MnIn2VCl6 [P-1] by r²SCAN+U → E_VBM − E_VBM(opposite spin) 0.92 eV, opposite-spin conduction band edge above the CBM 0.18 eV
MnV(P₂O₇)₂ [P1] by r²SCAN+U → E_VBM − E_VBM(opposite spin) 0.85 eV, opposite-spin conduction band edge above the CBM 0.07 eV